lithium antimonate (space group C2/m) was studied in r2SCAN+U, where its density equals 5.06 g/cm³ and its energy above competing phases equals 16 meV/atom.
platinum(II) bromide (space group Pnnm) was studied in DFT (r2SCAN), where its density equals 6.81 g/cm³, its energy above competing phases equals 41 meV/atom and its cohesive energy equals 3.06 eV/atom. Measurements on PtBr2 (phase not stated) find a density of 6.65 g/cm³ (298 K) and a cohesive energy of 2.96 eV per atom (heats of formation).
ilmenite-type lithium metaarsenate was studied in r2SCAN+rVV10, where its density equals 4.61 g/cm³, its energy above competing phases equals -55 meV/atom and its cohesive energy equals 4.42 eV/atom. Experiment gives LiAsO3 (C2/c) a density of 3.66 g/cm³ (single crystal, pycnometry).
Ir4AcB4 (space group P42/n) was studied in DFT (PBEsol), where its density equals 14.54 g/cm³ and its states at Fermi level equals 0.28 per eV per atom.
Within r2SCAN+D4, P2O2F4 (space group P-1) is found to have a density of 2.42 g/cm³.
Within DFT (PBE), EuCo2Ga3 (space group Cmcm) is found to have a density of 7.93 g/cm³, an energy above competing phases of -30 meV/atom, a cohesive energy of 3.71 eV/atom and a states at Fermi level of 0.81 per eV per atom.
Within DFT (PBE), Ti3Sc2C5 (space group C2/m) is found to have a density of 4.39 g/cm³, an energy above competing phases of 133 meV/atom, a cohesive energy of 6.89 eV/atom and a states at Fermi level of 0.38 per eV per atom.
HfMgLi2O4 (space group I-4m2) was studied in DFT (r2SCAN), where its density equals 5.95 g/cm³, its energy above competing phases equals 13 meV/atom and its cohesive energy equals 5.81 eV/atom.
CrThAsN (space group P4/nmm) was studied in DFT (r2SCAN), where its density equals 8.30 g/cm³, its energy above competing phases equals -13 meV/atom, its cohesive energy equals 5.55 eV/atom and its states at Fermi level equals 0.53 per eV per atom.
Within DFT (r2SCAN), Rh3CoO6 (space group P21) is found to have a density of 7.97 g/cm³, an energy above competing phases of 40 meV/atom and a cohesive energy of 4.78 eV/atom.
Within DFT (r2SCAN), PtLaK4Si3 (space group Pmmn) is found to have a density of 2.71 g/cm³, an energy above competing phases of 71 meV/atom, a cohesive energy of 3.45 eV/atom and a states at Fermi level of 0.46 per eV per atom.
AuPd2Lu (space group P4/mmm) was studied in DFT (r2SCAN), where its density equals 14.13 g/cm³, its energy above competing phases equals -8 meV/atom, its cohesive energy equals 4.90 eV/atom and its states at Fermi level equals 0.16 per eV per atom.